Cu_Fe in L12 PtFe₃ (1/24 substitution) was studied in DFT (r2SCAN) (remark: doubtful: the cells may differ in a second way, such as a distortion that only some of them made, so their differences needn't come from the stated change), where its electronic density of states near the Fermi level (within about 0.4 eV) equals 0.723 states/eV per atom, its spin polarisation near the Fermi level equals -70.90 %, its cell spin magnetic moment equals 71.81 Bohr magnetons and its highest spin moment of any atom equals 3.193 Bohr magnetons.

Sc2Mg2Ni (space group I4/mmm) was studied in DFT (r2SCAN), where its atomic volume equals 20 Å3/atom.

AlCo₂Hf₂ (space group Cmmm) was studied in DFT (r2SCAN), where its DOS at the Fermi level equals 0.49 per eV per atom.

A random alloy of V0.5Ga1.5O3 (space group R-3c) was studied in hybrid DFT (HSE06), where its theoretical band gap equals 3.1 eV.

Within r2SCAN+rVV10, HfHSeI (space group R3m) is found to have a size of the H NMR quadrupolar coupling C_Q of 0.037 MHz, a highest ν_NQR(H) of 0.028 MHz, an electric field gradient (EFG) V_zz at selenium nuclei of -1.20 ×10²¹ V/m², a Se quadrupolar asymmetry parameter η_Q of 0.00, an electric field gradient (EFG) V_zz at iodine nuclei of 13.5 ×10²¹ V/m² and an I quadrupolar asymmetry parameter η_Q of 0.00.

Within DFT (r2SCAN), CrMgSe₂ (space group P4/mmm) is found to have a Mg root mean square displacement (1D RMSD) at 0 K of 0.060 Å, a Cr root mean square displacement (1D RMSD) at 0 K of 0.049 Å and a Se root mean square displacement (1D RMSD) at 0 K of 0.043 Å.

CePN3 (space group Cmcm) was studied in DFT (r2SCAN), where its m_h* (∥ c) equals 0.91 m0, its m_h* along b equals 2.1 m0 and its m*_h,a equals 7.6 m0.

Within r2SCAN+U, Ba₂MgMo₄P₈O₂₈ (space group P1) is found to have a DOS effective mass m_d* of the conduction band of 3.2 m0, an effective density of states in the conduction band at room temperature of 1.4e+20 cm^-3, an energy of the next same-spin conduction band above the lowest conduction band of 0.07 eV, an energy offset to the CBM of the other spin channel of 0.16 eV, a DOS effective mass m*_DOS (holes) of 13 m0 and a N_V (300 K) of 1.2e+21 cm^-3.

MgZr2Se4 (space group P2/m) was studied in DFT (r2SCAN), where its DOS at the Fermi level equals 0.41 per eV per atom.

Ca5Ga2N4 (space group Cmce) was studied in DFT (r2SCAN), where its atomic volume equals 17 Å3/atom.

Within r2SCAN with HSE06's shift, amorphous Al76Si16Y8 oxide (remark: a learned potential made the glass) is found to have a theoretical Tauc gap of 6.150 eV and a RI at 633 nm of 1.673.

TaTiN₃ (space group R-3) was studied in DFT (r2SCAN), where its theoretical band gap equals 1.4 eV.